Simulation summary

Crystal; Space group; Functional; Remark; Result
wolframite-type zinc tungsten oxide; -; r2SCANh; -; "unit cell volume 130.7 Å³; number of atoms in the cell 12; volume per atom 10.89 Å³"
costibite cobalt sulfoantimonide; Pmn21; r2SCAN+rVV10; -; "cell volume 101.0 Å³; number of atoms in the cell 6"
CsCl-type rubidium iodide; Pm-3m; DFT-LDA; -; unit-cell volume (Z = 1) 76.57 Å³
RbAuTe; Cmcm; r2SCAN+rVV10; -; "unit cell volume 441.5 Å³; number of atoms in the cell 12; volume per atom 36.79 Å³"
stibnite diantimony trisulfide; Pnma; optB88-vdW; -; "unit cell volume (Z = 4) 502.4 Å³; volume per atom 25.12 Å³"
alpha-germanium(II) telluride; R3m; PET-OMAD-S (machine-learned potential); -; "volume of the conventional unit cell (hexagonal axes) 156.5 Å³; number of formula units Z 3"
GdNi; Cmcm; PET-OMATPES (a learned potential that was trained on r2SCAN), at its own relaxed structure and not DFT's; -; "unit cell volume 162.6 Å³; number of atoms in the cell 8"
LiAl7As6S2; Pbam; r2SCAN+rVV10; -; unit cell volume (Z = 4) 1414 Å³
Ca2PdO3; Immm; DFT-LDA; -; "cell volume V (Z = 2) 149.9 Å³; volume per atom 12.49 Å³"
Ag2Br3Cl; Pm; BEEF-vdW; doubtful: it relaxed to a cell whose proportions differ from the given one's by over 8%; "unit-cell volume 187.8 Å³; number of atoms in the cell 6; volume per atom 31.30 Å³"
ScBi2FeO6; R3; r²SCAN; not the ground state; "unit cell volume (hexagonal axes, 30 atoms) 395.1 Å³; volume per atom 13.17 Å³"
Sn5ZnO6; Cm; GGA-PBEsol; -; unit cell volume (Z = 2) 438.1 Å³